We ran PBE0 on Y5AlSi6O21 (space group P1) and found that its computed Eg is 7.22 eV.

We ran r2SCANh on triclinic ZrGe8Si15S48 (space group P1) and found that its computed Eg is 2.74 eV.

When orthorhombic In3AsO7 (space group C222_1) is calculated with HSE06, the computed Eg is 2.54 eV.

When MnCr2WO8 (space group Cmmm) is calculated with HSE06, the computed Eg is 1.69 eV.

We ran HSE06 on trigonal Sr2PbS3 (space group P-3m1) and found that its computed Eg is 2.77 eV.

Measurements on Ga2Se3 (phase not stated) find a band gap of 1.9 eV. When Ga2Se3 (space group C2/m) is calculated with vdW-DF2, the computed Eg is 0.51 eV.

When tetragonal Ba3HfSn2O9 (space group P4/mmm) is calculated with r²SCAN, the computed Eg is 2.27 eV.

We ran HSE06 on tetragonal CaAg6Ge2 (space group P4/mmm) ((001) in-plane biaxial strain of +1%) and found that its computed Eg is 0.00 eV.

When YAP (yttrium orthoaluminate) (under uniaxial strain of +2.4% in the [100] direction, other dimensions fixed) is calculated with HSE06, the computed Eg is 7.33 eV.

When monoclinic MnFe3P4 (space group Pm) is calculated with HSE06, the computed Eg is 0.00 eV.

When hexagonal MoRh3Co2 (space group P-6m2) is calculated with LDA, the computed Eg is 0.00 eV.

When monoclinic CuCd(SeO3)2 (space group P2_1/c) is calculated with PBE0, the computed Eg is 4.79 eV.

When rhombohedral In3Al2P2Sb3 (space group R3m) is calculated with r2SCAN+rVV10, the computed Eg is 0.00 eV.

We ran HSE06 on RuV4S8 (space group P63/mmc) and found that its computed Eg is 0.00 eV.

We ran HSE06 on monoclinic C18H15NO5 (space group Cc) and found that its computed Eg is 4.12 eV.

We ran r2SCAN+rVV10 on triclinic CsPbPuCl6 (space group P1) and found that its computed Eg is 1.10 eV.

We ran HISS on trigonal Ti6N2O(10-10) (space group P-31m) (4.5 Å thick) and found that its computed Eg is 0.00 eV.

We ran r2SCAN+rVV10 on triclinic C17H13AgClN3O4S (space group P-1) and found that its computed Eg is 1.68 eV.

We ran HSE06 on DyUSe4 (space group C2/m) (remark: 4f levels left out) and found that its computed Eg is 1.69 eV.

When BaSbO2At (space group Cmcm) is calculated with r2SCAN+rVV10, the computed Eg is 2.84 eV.

When monoclinic RbPt2IrSe6 (space group C2/m) is calculated with HSE06, the computed Eg is 0.00 eV.

We ran HSE06 on triclinic C28H22Cl2CuN6O2S2 (space group P-1) and found that its computed Eg is 3.32 eV.

In experiments on AgAlTe2 (chalcopyrite, I-42d), the band gap is 2.2 eV. We ran OFR2 on AgAlTe2 (space group Amm2) and found that its computed Eg is 0.00 eV.

When monoclinic La4TeSeS2 (space group P2/m) is calculated with HSE06, the computed Eg is 0.00 eV.